crystal  space group  method  remark  total spin moment [μB/formula unit]
La4Cu2Fe2O11  Pm  r2SCAN+rVV10  -  0.00
BaMn9As5  P63/mmc  DFT-PBE  another spin order may be lower  18.81
LaRuGa2  Cmcm  DFT-r2SCAN  -  0.00
Bi6TeO12  R-3  DFT-r2SCAN  -  0.00
gallium sesquiselenide  R-3m  r2SCAN+D4  -  0.00
TlSbO2  Pbcm  r2SCAN+rVV10  -  0.00
GaNbO3  P-1  DFT-r2SCAN  the magnetic order is undecided  0.00
La2CuAuSe4  P2/c  DFT-PBEsol  -  0.00
SrCoF6  R-3m  LDA+U  other calculations of this phase find no net moment  5.03
Tl2Ge4S5  P21/c  vdW-DF3-opt2  -  0.00
HfNbV2N4  P4/mmm  SCAN  another spin order may be lower  4.05
NiIrGe2  Pmc21  DFT-r2SCAN  -  0.00